Calculated properties

At the r²SCAN with HSE06 band edges level, a Sr vacancy in SrTiSiO5 (space group C2/c) (remark: further charges may be stable) shows a number of unpaired electrons (q = +4) of 0.00, a number of unpaired electrons (q = +2) of 0.00, a number of unpaired electrons (q = -1) of 1 and a number of unpaired electrons (q = -2) of 0.00.
At the r²SCAN+rVV10 level, ZrO2 (−111) (baddeleyite type) with an Ag (001) overlayer (remark: this method failed a lab check: a work of adhesion's change between two substrates) shows a work of separation W_sep of 0.770 J/m2, a W_ad (capped at 2γ_metal) of 0.773 J/m2 and a contact angle of 114 degrees. Experimentally, Ag on ZrO2 has a work of adhesion of 0.43 J/m² (liquid metal).
According to r2SCAN, Ba3Pd2Ga2 (space group Immm) has an ε″ (interband, 0.5 eV) of 45, an ε″ (interband, 0.75 eV) of 30, an ε″ (interband, 1 eV) of 19, an ε″ (interband, 1.25 eV) of 19, an ε″ (interband, 1.5 eV) of 21 and an ε″ (interband, 2 eV) of 15.
At the r²SCAN+D3 level, inverse spinel NiFe2O4 (space group Imma) (remark: D3 may have made this false) shows an E_form of -1.6 eV per atom. Experimentally, NiFe2O4 (Fd-3m) has a formation enthalpy of -1081.1 kJ/mol.
According to r2SCAN, Ga2S3 (space group P6122) has an E(VB) − E(VB−1) of 0.25 eV.
According to r²SCAN+D4, a neutral O interstitial in CaCu2In (space group Pmma) (32-atom cell, μ_i = μ_i(pure element)) has an energy of formation of -3.3 eV.
At the HSE06 level, La3Co7Pd2 (space group R-3m) (remark: doubtful) shows an average volume per atom of 18 Å3/atom.
According to r2SCAN, Mg4ZnGa2 (space group R-3m) has a R(450 nm) of 73 %, a R(550 nm) of 77 %, a R(633 nm) of 75 % and a R(650 nm) of 74 %.